- Al₃La₅Ni₂ [No. 63]: r²SCAN with the coupling to phonons electronic heat capacity coefficient γ_el (r2SCAN functional) 41.26 mJ/(mol K²)
- C₅Ti₄W [No. 87]: r²SCAN with the coupling to phonons electronic heat capacity coefficient γ_el (r2SCAN functional) 9.33 mJ/(mol K²)